## Ga2S2Te (Cc)
LDA results
conventional cell volume (Z = 4): 485.8 Å³

## Ta2PtAl3 (P63/mmc)
r2SCAN results
unit cell volume: 184.7 Å³
number of formula units Z: 2
volume per atom: 15.39 Å³